formula  space group  functional  result
InAlPSb  Pmc21  PET-OMat-S (machine-learned potential)  cell volume (8 atoms) 223.0 Å³
cubic MgRbCl₃  -  DFT-PBEsol  conventional cell volume 122.8 Å³; number of atoms in the cell 5; volume per atom 24.55 Å³
BiGaSe₃  P2₁/m, no. 11  DFT-PBEsol  unit cell volume 299.9 Å³; number of atoms in the cell 10; volume per atom 29.99 Å³
AuTeI  P2₁/c, no. 14  DFT-PBE  cell volume 450.8 Å³; number of atoms in the cell 12
tetragonal germanium(IV) oxide  -  DFT-PBE  conventional cell volume (Z = 2) 58.48 Å³; volume per atom 9.747 Å³
diindium trioxide  C2/m, no. 12  DFT-r2SCAN  volume of the unit cell 369.5 Å³; number of atoms in the cell 30
ferroelectric lithium metaniobate  -  SevenNet-l3i5 (machine-learned potential)  unit cell volume (hexagonal axes) 333.5 Å³; number of atoms in the cell 30; volume per atom 11.12 Å³
chalcopyrite cadmium tin diarsenide  -  DFT-r2SCAN  cell volume 454.6 Å³; number of formula units Z 4
Ca₃SnTe₄  R3̄m, no. 166  DFT-r2SCAN  unit cell volume (hexagonal axes, 24 atoms) 784.6 Å³; volume per atom 32.69 Å³
PbCu₂Te₃  Imm2, no. 44  r2SCAN+rVV10  volume of the conventional unit cell (12 atoms) 350.3 Å³
Sn₄S₂Se₅Te  P3m1, no. 156  optPBE-vdW  volume of the conventional unit cell 331.9 Å³; number of formula units Z 1; volume per atom 27.65 Å³
Co3Ni4Pd  P2/m  PET-OMat-S (machine-learned potential)  unit-cell volume 91.44 Å³; number of formula units Z 1
Hf3NiO  Cmcm  DFT-r2SCAN  unit cell volume 308.3 Å³; number of atoms in the cell 20; volume per atom 15.42 Å³
In₇NAs₆  R3m, no. 160  DFT-PBEsol  cell volume (hexagonal axes, Z = 3) 1105 Å³
Zr2Ti2C3N  R-3m  PET-OMAD-S (machine-learned potential)  unit cell volume (hexagonal axes, Z = 3) 267.2 Å³
CsBa2SnS4Cl  P21/c  DFT-r2SCAN  volume of the conventional unit cell 1133 Å³; number of formula units Z 4
Ag₂Ba₂CoO₂Se₂  I4/mmm, no. 139  DFT-r2SCAN  unit cell volume (Z = 2) 361.6 Å³
LaYSc₂O₆  I4̄2m, no. 121  DFT-PBEsol  unit cell volume 251.1 Å³; number of formula units Z 2
Cd₃Be₂SSe₄  R3m, no. 160  r2SCAN+rVV10+SOC  unit cell volume (hexagonal axes, 30 atoms) 689.3 Å³; volume per atom 22.98 Å³
Mg3Co2Ga  Fd-3m  DFT-r2SCAN  unit cell volume (96 atoms) 1526 Å³
Y₂Ta₃Ge₄  Pnma, no. 62  DFT-r2SCAN  unit cell volume (36 atoms) 671.4 Å³
WCr  P4/nmm, no. 129  SevenNet-0 (machine-learned potential)  unit cell volume (4 atoms) 55.91 Å³; volume per atom 13.98 Å³
AlB2-type terbium diboride  -  revTPSS  volume of the unit cell (3 atoms) 36.09 Å³
4H hexagonal metallic silver  -  EAM (force field)  unit cell volume 68.41 Å³; number of atoms in the cell 4; volume per atom 17.10 Å³